{"formula": "NiPtGeSi", "sg": "Pmm2", "xc": "SevenNet-0 (machine-learned potential)", "unit cell volume [Å³]": 55.75, "number of formula units Z": 1, "volume per atom [Å³]": 13.94}
{"formula": "RuMoN2", "sg": "P3m1", "xc": "SevenNet-l3i5 (machine-learned potential)", "unit cell volume (8 atoms) [Å³]": 84.31, "volume per atom [Å³]": 10.54}
{"formula": "B2 CdSr", "xc": "LDA", "unit cell volume [Å³]": 59.56, "number of formula units Z": 1}
{"formula": "RhPtScMg", "sg": "F-43m", "xc": "optPBE-vdW", "unit cell volume [Å³]": 263.3, "number of formula units Z": 4}